{"compound": "Mg3MnH7", "space_group": "P63/mmc", "method": "r²SCAN", "remark": "has imaginary modes", "most negative phonon frequency [1/cm]": -109, "maximum phonon frequency [1/cm]": 1791}
{"compound": "Si5C3Ge2", "space_group": "I-4m2", "system": "+1.6% biaxial strain in the (001) plane", "method": "GGA-PBEsol", "lattice strain perpendicular to the (001) planes [%]": -1.611}
{"compound": "tetragonal Cr5VGe2", "space_group": "P-4m2", "method": "r²SCAN", "interband ε_2 at 3 eV": 21, "interband ε_2 at 5 eV": 8.8}
{"compound": "HP-Bi2O3", "space_group": "P31c", "system": "-0.8% biaxial strain in the (0001) plane", "method": "HSE", "calculated band gap [eV]": 2.72, "expt.": "unstrained Bi2O3 (P21/c): band gap 2.9 eV"}
{"compound": "(10-11)-oriented rhombohedral scandium carbodiimide surface", "space_group": "R-3c", "system": "outermost layer CN2, subsurface N", "method": "r²SCAN", "surface energy σ [J m-2]": 0.79}
{"compound": "tetragonal VNa2KO4", "space_group": "I-42m", "system": "at 2.5 GPa", "method": "r²SCAN", "static dielectric constant κ": 6.4}
{"compound": "6R-plumbous iodide", "space_group": "R-3m", "method": "r2SCAN+rVV10", "energy above the convex hull [meV atom⁻¹]": 0.0, "E_coh per atom [eV/atom]": 2.73, "crystallographic density D_x [g cm⁻³]": 5.99, "energy of formation including the spin-orbit interaction [eV/atom]": -0.644, "expt.": "PbI2 (P-3m1): cohesive energy 1.97 eV per atom, density 6.12 g/cm³, formation enthalpy -175.48 kJ/mol, or -0.60624 eV/atom (298 K)"}
{"compound": "orthorhombic ordered Sc0.5Ga0.5N", "space_group": "Amm2", "system": "on the lattice of ScInN2", "method": "r²SCAN", "calculated band gap [eV]": 0.48}